Calculated properties

| formula | space group | method | remark | result |
|---|---|---|---|---|
| EuSiSb2 | P3m1 | MACE-MPA-0 (machine-learned potential) | - | unit cell volume 134.5 Å³; number of formula units Z 1 |
| Hf2TiIr2PdZnIn2 | Amm2 | PBEsol | - | unit cell volume (18 atoms) 307.8 Å³; volume per atom 17.10 Å³ |
| Ca4Pt3Ag | R-3m | r2SCAN | - | unit cell volume (hexagonal axes, Z = 3) 520.3 Å³; volume per atom 21.68 Å³ |
| BaAg2In5 | Immm | r2SCAN | - | unit cell volume 415.5 Å³; number of formula units Z 2 |
| ordered In0.5Al0.5N | P3m1 | PET-OMat-S (machine-learned potential) | - | unit cell volume (4 atoms) 52.99 Å³ |
| ZnVO3 | Cmcm | TM | - | unit cell volume 283.6 Å³; number of formula units Z 4 |
| Zr3Ge2 | P4/mbm | PBE | - | unit cell volume 195.8 Å³; number of atoms in the cell 10 |
| TeO3 | Ama2 | MACE-MPA-0+D3(BJ) (machine-learned potential) | - | unit cell volume (16 atoms) 266.7 Å³ |
| Cu2TeSe | R3m | r2SCAN | - | unit cell volume (hexagonal axes) 268.6 Å³; number of atoms in the cell 12; volume per atom 22.38 Å³ |
| C2H20GaNO14S2 | P21 | r²SCAN+rVV10 | - | unit cell volume (80 atoms) 703.2 Å³ |
| Lu3Ru2Pt | P4/mmm | MACE-MPA-0 (machine-learned potential) | - | unit cell volume (Z = 1) 112.8 Å³ |
| Cs3TeF | Pm-3m | r²SCAN+D4 | - | unit cell volume 197.4 Å³; number of formula units Z 1; volume per atom 39.48 Å³ |
| orthorhombic Cr7C3 | - | PBE | - | unit cell volume (40 atoms) 375.2 Å³ |
| VSe2 | P-3m1 | LDA | not the ground state | unit cell volume 55.19 Å³; number of atoms in the cell 3; volume per atom 18.40 Å³ |
| ScGaO3 | R-3 | r2SCAN | - | unit cell volume (hexagonal axes) 319.2 Å³; number of atoms in the cell 30 |
| MnRuGe | P-62m | r2SCAN | - | unit cell volume 129.7 Å³; number of formula units Z 3 |
| Pd2Al | Pnma | HSE06 | - | unit cell volume 172.2 Å³; number of formula units Z 4 |
| GeSiC2 | Pmm2 | PBEsol | - | unit cell volume 46.28 Å³; number of atoms in the cell 4 |
| Li2FeCl4 | Cmmm | PET-OMat-S (machine-learned potential) | - | unit cell volume 273.4 Å³; number of atoms in the cell 14; volume per atom 19.53 Å³ |
| V7Pt | Im-3m | r²SCAN-L | - | unit cell volume 215.8 Å³; number of atoms in the cell 16 |
| zircon-type NbBO4 | - | r²SCAN+rVV10 | - | unit cell volume (Z = 4) 211.9 Å³ |
| TaPt | P4/mmm | PET-OMat-S (machine-learned potential) | - | unit cell volume 32.83 Å³; number of atoms in the cell 2 |
| BaAu2SiSe4 | I222 | HSE06 | - | unit cell volume 450.6 Å³; number of formula units Z 2 |
| Ca3In2Al | Cmmm | PBEsol | - | unit cell volume (Z = 2) 317.6 Å³ |